[r2SCAN+rVV10] HgZn2Be2Te5 (I-4m2): magnetic moment per formula unit = 0.00 μB
[HISS] RuCo2Ga (Fm-3m): magnetic moment per formula unit = 5.72 μB
[r2SCAN meta-GGA] monoclinic Fe₅Ge (C2/m): magnetic moment per formula unit = 12.92 μB
[r2SCAN+rVV10] monoclinic HgPtSe₂ (C2/m): magnetic moment per formula unit = 0.00 μB
[HSE06 hybrid DFT] orthorhombic Ba₂ThO₄ (Pbam): magnetic moment per formula unit = 0.00 μB
[r2SCAN+rVV10] CoSn2TaS8 (Pm): magnetic moment per formula unit = 0.00 μB
[PBE+U] BaMn3O7 (Pmmn): magnetic moment per formula unit = 0.00 μB
[DFT (PBEsol)] rhombohedral Sr₄Se₃ (R3̄m): magnetic moment per formula unit = 0.00 μB
[r2SCAN meta-GGA] Sr2Ca3O5 (Pmmn): magnetic moment per formula unit = 0.00 μB
[r2SCAN meta-GGA] YIr2P2 (C2): magnetic moment per formula unit = 0.00 μB
[r2SCAN meta-GGA] MnFe2B2 (P4/mbm): magnetic moment per formula unit = 6.99 μB
[optPBE-vdW] Mn4Al4SiGe3 (I4mm) (remark: another spin order may be lower): magnetic moment per formula unit = 6.53 μB
[r2SCAN meta-GGA] rhombohedral GaF₃ (R3̄c): magnetic moment per formula unit = 0.00 μB
[r2SCAN+rVV10] In3Te4Br (Pna21): magnetic moment per formula unit = 0.00 μB
[PBEsol+SOC] In2PbMnCl6 (R-3) (remark: another spin order may be lower): magnetic moment per formula unit = 4.99 μB
[r2SCAN+U] SrFe2O4 (Cmcm): magnetic moment per formula unit = 0.00 μB